{"compound": "Mg3Lu4Al", "space_group": "P4/mmm", "method": "r2SCAN", "unit cell volume (Z = 1) [Å³]": 195.8, "volume per atom [Å³]": 24.48}
{"compound": "AgZnAsO4", "space_group": "I-4", "method": "MACE-MPA-0 (machine-learned potential)", "volume of the conventional unit cell [Å³]": 219.4, "number of atoms in the cell": 14}